[Boltzmann equation in r²SCAN] MgAl10O16 (R3m): coherence fraction κ_C/(κ_P + κ_C) at 300 K from r2SCAN BTE calculations = 6.02 %, lattice thermal conductivity anisotropy ratio κ_max/κ_min at 300 K (BTE, r2SCAN) = 1.04, κ_lat along the lowest-conductivity axis (T = 300 K, BTE, r²SCAN) = 25.17 W m-1 K-1, average relative linewidth ⟨Γ/ω⟩ at 300 K from the r2SCAN phonon Boltzmann equation = 0.81 %, Tr(κ_L)/3 at 300 K from DFT (r2SCAN) and the Boltzmann transport equation = 25.77 W m-1 K-1, average lattice thermal conductivity at 300 K for a grain size of 20 nm (r2SCAN) = 6.34 W m-1 K-1
[Boltzmann equation in r²SCAN] ilmenite NaNbO3: coherence fraction κ_C/(κ_P + κ_C) at 300 K from r2SCAN BTE calculations = 7.38 %, lattice thermal conductivity anisotropy ratio κ_max/κ_min at 300 K (BTE, r2SCAN) = 2.14, κ_lat along the lowest-conductivity axis (T = 300 K, BTE, r²SCAN) = 2.85 W m-1 K-1, average relative linewidth ⟨Γ/ω⟩ at 300 K from the r2SCAN phonon Boltzmann equation = 2.59 %, lattice thermal conductivity (κ_xx + κ_yy + κ_zz)/3 at 300 K in r2SCAN = 5.01 W m-1 K-1
[Boltzmann equation in r²SCAN+rVV10] MgCd3Te4 (Amm2): coherence fraction κ_C/(κ_P + κ_C) at 300 K from r2SCAN BTE calculations = 1.91 %, lattice thermal conductivity anisotropy ratio κ_max/κ_min at 300 K (BTE, r2SCAN) = 1.12, κ_lat along the lowest-conductivity axis (T = 300 K, BTE, r²SCAN) = 3.69 W m-1 K-1, average relative linewidth ⟨Γ/ω⟩ at 300 K from the r2SCAN phonon Boltzmann equation = 1.90 %, Tr(κ_L)/3 at 300 K from DFT (r2SCAN) and the Boltzmann transport equation = 3.92 W m-1 K-1